{"formula": "Ca2Bi10O17", "sg": "Cm", "xc": "r2SCAN+rVV10", "average partial charge on calcium by Bader partitioning [e]": 1.64, "average partial charge on bismuth by Bader partitioning [e]": 1.82, "average partial charge on oxygen by Bader partitioning [e]": -1.26}
{"formula": "HfIrZnAl", "sg": "#216", "xc": "r2SCAN meta-GGA", "average partial charge on hafnium by Bader partitioning [e]": 1.59, "average partial charge on iridium by Bader partitioning [e]": -2.99, "average partial charge on zinc by Bader partitioning [e]": -0.25, "average partial charge on aluminum by Bader partitioning [e]": 1.65}
{"formula": "Ni2PdGa3", "sg": "#123", "xc": "r2SCAN meta-GGA", "average partial charge on nickel by Bader partitioning [e]": -0.35, "average partial charge on palladium by Bader partitioning [e]": -0.54, "average partial charge on gallium by Bader partitioning [e]": 0.41}
{"formula": "FePa2S6", "sg": "#14", "xc": "r2SCAN meta-GGA", "average partial charge on iron by Bader partitioning [e]": 1.12, "average partial charge on protactinium by Bader partitioning [e]": 2.33, "average partial charge on sulfur by Bader partitioning [e]": -0.96}
{"formula": "Sr2Ir2InSn3", "sg": "#8", "xc": "r2SCAN meta-GGA", "average partial charge on strontium by Bader partitioning [e]": 1.37, "average partial charge on iridium by Bader partitioning [e]": -1.52, "average partial charge on indium by Bader partitioning [e]": 0.11, "average partial charge on tin by Bader partitioning [e]": 0.06}
{"formula": "YScO3 (yttrium scandate)", "sg": "#194", "xc": "r2SCAN meta-GGA", "average partial charge on yttrium by Bader partitioning [e]": 2.25, "average partial charge on scandium by Bader partitioning [e]": 2.07, "average partial charge on oxygen by Bader partitioning [e]": -1.44}
{"formula": "CaMgAg2", "sg": "#166", "xc": "r2SCAN meta-GGA", "average partial charge on calcium by Bader partitioning [e]": 1.38, "average partial charge on magnesium by Bader partitioning [e]": 1.38, "average partial charge on silver by Bader partitioning [e]": -1.38}
{"formula": "Ca2CuSn3", "sg": "Pmm2", "xc": "r2SCAN meta-GGA", "average partial charge on calcium by Bader partitioning [e]": 1.42, "average partial charge on copper by Bader partitioning [e]": -0.53, "average partial charge on tin by Bader partitioning [e]": -0.77}
{"formula": "Mg5Pd3", "sg": "#140", "xc": "r2SCAN meta-GGA", "average partial charge on magnesium by Bader partitioning [e]": 1.51, "average partial charge on palladium by Bader partitioning [e]": -2.52}
{"formula": "La3ZnO", "sg": "#74", "xc": "r2SCAN+rVV10", "average partial charge on lanthanum by Bader partitioning [e]": 1.03, "average partial charge on zinc by Bader partitioning [e]": -1.61, "average partial charge on oxygen by Bader partitioning [e]": -1.47}
{"formula": "FeSiO3", "sg": "Pbca", "xc": "r2SCAN+U", "average partial charge on iron by Bader partitioning [e]": 1.51, "average partial charge on silicon by Bader partitioning [e]": 3.32, "average partial charge on oxygen by Bader partitioning [e]": -1.61}
{"formula": "Cs2TiTe3", "sg": "#63", "xc": "r2SCAN+rVV10", "average partial charge on cesium by Bader partitioning [e]": 0.78, "average partial charge on titanium by Bader partitioning [e]": 1.51, "average partial charge on tellurium by Bader partitioning [e]": -1.02}
{"formula": "Tl2MnAs2S5", "sg": "#64", "xc": "r2SCAN meta-GGA", "average partial charge on thallium by Bader partitioning [e]": 0.60, "average partial charge on manganese by Bader partitioning [e]": 1.29, "average partial charge on arsenic by Bader partitioning [e]": 0.80, "average partial charge on sulfur by Bader partitioning [e]": -0.82}
{"formula": "Ba2SrSbO6", "sg": "#148", "xc": "r2SCAN meta-GGA", "average partial charge on barium by Bader partitioning [e]": 1.60, "average partial charge on strontium by Bader partitioning [e]": 1.59, "average partial charge on antimony by Bader partitioning [e]": 3.05, "average partial charge on oxygen by Bader partitioning [e]": -1.31}
{"formula": "C12H15NO4", "sg": "P-1", "xc": "r2SCAN+rVV10", "average partial charge on carbon by Bader partitioning [e]": 0.17, "average partial charge on hydrogen by Bader partitioning [e]": 0.07, "average partial charge on oxygen by Bader partitioning [e]": -0.85, "average partial charge on nitrogen by Bader partitioning [e]": 0.26}
{"formula": "C11H9Cl2NO5", "sg": "#2", "xc": "r2SCAN+rVV10", "average partial charge on carbon by Bader partitioning [e]": 0.43, "average partial charge on hydrogen by Bader partitioning [e]": 0.36, "average partial charge on oxygen by Bader partitioning [e]": -1.22, "average partial charge on nitrogen by Bader partitioning [e]": -1.38, "average partial charge on chlorine by Bader partitioning [e]": -0.24}
{"formula": "CaYMg2", "sg": "Fm-3m", "xc": "r2SCAN meta-GGA", "average partial charge on calcium by Bader partitioning [e]": 1.24, "average partial charge on yttrium by Bader partitioning [e]": 0.81, "average partial charge on magnesium by Bader partitioning [e]": -1.02}
{"formula": "BaZnAl", "sg": "#187", "xc": "r2SCAN meta-GGA", "average partial charge on barium by Bader partitioning [e]": 1.19, "average partial charge on zinc by Bader partitioning [e]": -1.19, "average partial charge on aluminum by Bader partitioning [e]": -0.01}
{"formula": "TlCuAsO4", "sg": "#15", "xc": "r2SCAN+U", "average partial charge on thallium by Bader partitioning [e]": 0.80, "average partial charge on copper by Bader partitioning [e]": 1.23, "average partial charge on arsenic by Bader partitioning [e]": 2.79, "average partial charge on oxygen by Bader partitioning [e]": -1.20}
{"formula": "Ca3Pd5In6", "sg": "Pmmn", "xc": "r2SCAN meta-GGA", "average partial charge on calcium by Bader partitioning [e]": 1.40, "average partial charge on palladium by Bader partitioning [e]": -0.99, "average partial charge on indium by Bader partitioning [e]": 0.12}
{"formula": "RhSbS3", "sg": "Pnma", "xc": "r2SCAN meta-GGA", "average partial charge on rhodium by Bader partitioning [e]": 0.62, "average partial charge on antimony by Bader partitioning [e]": 1.23, "average partial charge on sulfur by Bader partitioning [e]": -0.61}
{"formula": "LaYIn2Se4", "sg": "#10", "xc": "r2SCAN+rVV10", "average partial charge on lanthanum by Bader partitioning [e]": 1.80, "average partial charge on yttrium by Bader partitioning [e]": 1.94, "average partial charge on indium by Bader partitioning [e]": 0.64, "average partial charge on selenium by Bader partitioning [e]": -1.25}
{"formula": "KIr(HF2)F4", "sg": "P1", "xc": "r2SCAN meta-GGA", "average partial charge on potassium by Bader partitioning [e]": 0.93, "average partial charge on iridium by Bader partitioning [e]": 2.16, "average partial charge on hydrogen by Bader partitioning [e]": 0.74, "average partial charge on fluorine by Bader partitioning [e]": -0.64}
{"formula": "LaRe4GeSi", "sg": "Amm2", "xc": "r2SCAN meta-GGA", "average partial charge on lanthanum by Bader partitioning [e]": 1.56, "average partial charge on rhenium by Bader partitioning [e]": -0.12, "average partial charge on germanium by Bader partitioning [e]": -0.70, "average partial charge on silicon by Bader partitioning [e]": -0.39}
{"formula": "LiCaSn", "sg": "#187", "xc": "r2SCAN meta-GGA", "average partial charge on lithium by Bader partitioning [e]": 0.85, "average partial charge on calcium by Bader partitioning [e]": 1.33, "average partial charge on tin by Bader partitioning [e]": -2.18}
{"formula": "Rb2S2O3·H2O", "sg": "#12", "xc": "r2SCAN meta-GGA", "average partial charge on rubidium by Bader partitioning [e]": 0.89, "average partial charge on hydrogen by Bader partitioning [e]": 0.57, "average partial charge on sulfur by Bader partitioning [e]": 1.28, "average partial charge on oxygen by Bader partitioning [e]": -1.37}
{"formula": "Ti5Pt3O", "sg": "#193", "xc": "r2SCAN meta-GGA", "average partial charge on titanium by Bader partitioning [e]": 1.51, "average partial charge on platinum by Bader partitioning [e]": -2.04, "average partial charge on oxygen by Bader partitioning [e]": -1.39}
{"formula": "Hf4Ta2Zn3C3", "sg": "#15", "xc": "r2SCAN meta-GGA", "average partial charge on hafnium by Bader partitioning [e]": 1.68, "average partial charge on tantalum by Bader partitioning [e]": 1.30, "average partial charge on zinc by Bader partitioning [e]": -0.94, "average partial charge on carbon by Bader partitioning [e]": -2.17}
{"formula": "Ca4ZnGa2", "sg": "R-3m", "xc": "r2SCAN meta-GGA", "average partial charge on calcium by Bader partitioning [e]": 1.28, "average partial charge on zinc by Bader partitioning [e]": -0.97, "average partial charge on gallium by Bader partitioning [e]": -2.08}
{"formula": "AgAs2O6", "sg": "#15", "xc": "r2SCAN meta-GGA", "average partial charge on silver by Bader partitioning [e]": 1.16, "average partial charge on arsenic by Bader partitioning [e]": 2.83, "average partial charge on oxygen by Bader partitioning [e]": -1.14}
{"formula": "La3GaSe6", "sg": "Cmc21", "xc": "r2SCAN+rVV10", "average partial charge on lanthanum by Bader partitioning [e]": 1.87, "average partial charge on gallium by Bader partitioning [e]": 1.09, "average partial charge on selenium by Bader partitioning [e]": -1.11}
{"formula": "Rb5Se3", "sg": "#87", "xc": "r2SCAN+rVV10", "average partial charge on rubidium by Bader partitioning [e]": 0.76, "average partial charge on selenium by Bader partitioning [e]": -1.27}